Calculated properties

According to r2SCAN+rVV10, a cubic CoGa(111)/hexagonal BN(0001) stack (remark: this method failed a lab check: work of separation) has a work of separation W_sep of 0.587 J/m2.
At the r2SCAN + SOC level, negative charge carriers (e⁻) in tetragonal SrZnF₄ (I4₁/a, no. 88) shows a Seebeck coefficient S at T = 600 K and doping concentration 1e+18 cm⁻³ of -509 μV K⁻¹, a Seebeck coefficient S at T = 600 K and doping concentration 1e+19 cm⁻³ of -313 μV K⁻¹ and a Seebeck coefficient S at T = 600 K and doping concentration 1e+20 cm⁻³ of -136 μV K⁻¹.
According to r2SCAN meta-GGA, tetragonal WPt₉In₂ (P4/mmm, no. 123) has a bulk modulus B of 235 GPa.
According to r2SCAN meta-GGA, Lu2Co3Si5 (C2/c) has a bulk modulus of 156 GPa.
According to r2SCAN meta-GGA, the (001) surface of orthorhombic Ti₄O (Pmmm, no. 47) (terminated by half a plane of Ti₂O, with 2 Ti beneath) has a displacement of surface titanium atoms away from the middle of the slab of -0.26 Å and a displacement of surface oxygen atoms away from the middle of the slab of -0.09 Å.
At the r2SCAN+rVV10 level, BiInS3 (P21/m) shows a closest In–S contact distance of 2.61 Å and a closest Bi–S contact distance of 2.69 Å.
According to r2SCAN+rVV10, monoclinic C₁₂H₈CuN₁₀ (P2₁/c, no. 14) has an elastic stiffness C11 of 18.9 GPa, an elastic stiffness C12 of 17.3 GPa, an elastic stiffness C13 of 12.8 GPa, an elastic stiffness C22 of 22.0 GPa, an elastic stiffness C23 of 17.5 GPa and an elastic stiffness C33 of 38.5 GPa.
At the r2SCAN meta-GGA level, tetragonal MnFeZn₂ (I4/mmm, no. 139) shows a magnetization M of 1.46 μB per atom.
According to r2SCAN+rVV10, a tetragonal Zr₂Ni(211)/L10 MnPt(110) stack has a work of separation W_sep of 4.24 J/m2, a minimum atom–atom distance between film and substrate of 2.39 Å and an interfacial contact potential of -0.61 eV.
According to r2SCAN meta-GGA, BaPdSn3 (I4mm) has a calculated band gap Eg of 0.00 eV.
At the vdW-DF-C09 level, rhombohedral BaZrP₂ (R3̄m, no. 166) shows a minimum optical phonon frequency ω_min at the Γ point (imaginary modes negative) of 105.1 cm^-1.
According to r2SCAN+rVV10 and r2SCAN, monoclinic Ba₂SrCaS₄ (P2/m, no. 10) has a frequency of the most intense IR-active phonon of 167 cm^-1, an integrated molar absorption coefficient of the strongest IR band of 682 km/mol, a total integrated IR intensity of 3115 km/mol and a max. polar LO freq. of 292 cm^-1.
According to r2SCAN meta-GGA, orthorhombic YMg₄Ru (Cmmm, no. 65) has a closest Mg–Ru contact distance of 2.71 Å, a closest Y–Ru contact distance of 2.92 Å and a first-neighbor distance r(Mg–Mg) of 3.02 Å.
According to r2SCAN+rVV10, Cd2SnSiAs4 (I-42m) (at 300 K) has a κ_lat (a axis) of 6.4 W/(m·K), a b-axis lattice thermal conductivity of 6.4 W/(m·K) and a LTC along the c-axis of 4.3 W/(m·K).
At the r2SCAN meta-GGA level, cubic MgCrRh₂ (Fm3̄m, no. 225) shows a magnetization M of 0.00 μB per atom.
According to r2SCAN meta-GGA, Zn2Ga6Sn (C2/m) has a number of 3d electrons per zinc atom in filled states of 9.9, a mean energy of the filled zinc 3d states measured from the Fermi level of -7.85 eV, a number of 4s electrons per gallium atom in filled states of 1.2, a mean energy of the filled gallium 4s states measured from the Fermi level of -6.09 eV, a number of 4p electrons per gallium atom in filled states of 2.2 and a mean energy of the filled gallium 4p states measured from the Fermi level of -3.93 eV.